Calculated properties

NaCN2H (Pbcm), (101) surface
functional: DFT (r2SCAN)
surface energy σ: 0.27 J m-2

Mg3Rh2PtIn3 (P-62m)
functional: DFT (r2SCAN)
N(EF) including spin-orbit coupling: 0.41 per eV per atom

Li3Cu2O4 (C2/m)
functional: AM05
remark: doubtful
formation energy per atom: -1.30 eV/atom

Ga2AsBi (I-42d)
functional: hybrid DFT (HSE06)
formation energy per atom: -0.22 eV/atom

Na3Ag2Sn4 (C2/m)
functional: DFT (r2SCAN)
bandgap calculated with spin–orbit coupling (SOC): 0.00 eV

2D heterostructure WSeTe/In2Se3-oct
functional: r²SCAN+rVV10
remark: unreliable, as it has next to no gap
binding energy between the layers: 16.05 meV/Å^2
interlayer separation: 3.694 Å
interface dipole: -0.698 eV

Mg4Ni5Sn6 (R3m)
functional: DFT (r2SCAN)
ρλ figure of merit along the worst transport axis: 13.7 ×10⁻¹⁶ Ω m²

type-II clathrate Na3Si17
functional: HSE06+D3
formation energy per atom: 0.01 eV/atom

Y2PbSnGe2 (Pmmn)
functional: DFT (r2SCAN)
net magnetic moment μ: 0.00 μB per atom

TiPd5In4 (P4/mmm)
functional: DFT (r2SCAN)
theoretical energy band gap: 0.00 eV

rubidium nickel tribromide (P63/mmc), (10-10) surface plane, outermost layer RbBr, subsurface 2 Br
functional: r²SCAN+U+rVV10
half the trace of the surface stress tensor (tensile positive): 0.0 N/m

TiSe2I2 (C2/m), on the lattice of ZrSe2I2
functional: PET-OMat-S+D3(BJ) (machine-learned potential)
wavenumber of the lowest-lying optical phonon at the Brillouin zone centre (negative if imaginary): 45.67 1/cm

Ta2Te3 (C2/m), 2D sheet, 2 layers
functional: rVV10
WF: 4.74 eV

Cs3W2Cl9 (P63/mmc)
functional: hybrid DFT (HSE06)
theoretical minimum vertical gap between the valence and conduction bands: 3.24 eV

BaMg10Zn2 (Fmmm)
functional: DFT (r2SCAN)
CIE L*: 92
a* coordinate in CIELAB color space: 0.00
yellowness (b*): 1
C*: 1

NaPbO(AsO4) (C2/c)
functional: DFT (r2SCAN)
⟨V_Bader⟩(Na): 8.9 Å³
⟨V_Bader⟩(Pb): 13.8 Å³
⟨V_Bader⟩(As): 7.8 Å³
⟨V_Bader⟩(O): 15.8 Å³

KIrS2 (R-3m)
functional: RPA@r²SCAN
formation energy per atom: -0.90 eV/atom

K2HfO2(O2) (C2/c)
functional: hybrid DFT (HSE06)
theoretical energy band gap: 5.43 eV

ZnIn2SeS3 (P2/m)
functional: r²SCAN+rVV10
shear modulus: 20.6 GPa
Young's modulus: 53.5 GPa
Poisson's ratio: 0.30
ρ: 4.70 g cm⁻³
hydrostatic bulk modulus: 40.8 GPa
Ranganathan–Ostoja-Starzewski anisotropy index: 1.2

K3Ta2S11 (C2/c)
functional: r²SCAN+rVV10
electron m* at 6° relative to the a axis: 4.0 m_0
effective electron mass in the b direction: 5.6 m_0
conduction-band effective mass at 6° from the normal to the (001) plane: 13 m_0

strontium nitride bromide (10-14)/AlInP2(100) [zincblende (110)] stack
functional: r²SCAN+rVV10 with HSE06 band edges
Ev(Sr2NBr) - Ev(AlInP2): 0.23 eV
Ec(Sr2NBr) - Ec(AlInP2): 0.92 eV

Pd6SbAs2 (C2/m)
functional: DFT (r2SCAN)
N(EF) including spin-orbit coupling: 0.43 per eV per atom

Ni2Se (Cmcm), +1% uniaxial strain along [001]
functional: hybrid DFT (HSE06)
D(E) averaged from about 0.2 eV below to about 0.2 eV above EF: 0.513 states/eV per atom

Ir2Ni4Al2C (P4/mmm), on the lattice of Ir2Ni4In2C
functional: DFT-PBEsol
D(E) averaged from about 0.2 eV below to about 0.2 eV above EF: 0.359 states/eV per atom

CaCuAs (P63/mmc), Ca on Cu's site, in the growth that favours it most
functional: r²SCAN with HSE06 band edges
formation energy in the +1 charge state with the Fermi level at the valence band maximum: 2.39 eV
formation energy in the 0 charge state with the Fermi level at the valence band maximum: 2.88 eV

SrSc4Ga5 (P4/mmm)
functional: PET-OMAD-S (machine-learned potential)
C44: 59.00 GPa
VRH Poisson's ratio: 0.318

Lu2Zr2O7 (Amm2)
functional: DFT (r2SCAN)
atomic volume: 12.4 A^3/atom

Y2Pd3AgGe4 (P-4m2)
functional: DFT (r2SCAN)
Im ε_inter at ħω = 0.5 eV: 45
Im ε_inter at ħω = 0.75 eV: 31
Im ε_inter at ħω = 1 eV: 25
Im ε_inter at ħω = 1.25 eV: 23
Im ε_inter at ħω = 1.5 eV: 20
Im ε_inter at ħω = 2 eV: 12

LaScGeO5 (C2/c)
functional: DFT (r2SCAN)
remark: without LO-TO splitting
highest phonon wavenumber at q = 0 (without LO–TO splitting): 790 1/cm

Ta2GaSb3 (P-4m2)
functional: DFT (r2SCAN)
450 nm reflectance: 49 %
550 nm reflectance: 47 %
633 nm reflectance: 47 %
650 nm reflectance: 47 %

MnAuSi2 (P1)
functional: DFT (r2SCAN)
maximum atomic magnetic moment μ_max: 2.71 Bohr magnetons
magnetic polarization J: 0.01 T
unsigned degree of spin polarisation at EF: 11 %

PbFeIO6 (P312)
functional: r²SCAN shifted to the HSE06 gap
real part of the refractive index at 589 nm with the electric field perpendicular to c: 2.16
refractive index at 589 nm for light polarized along c: 2.11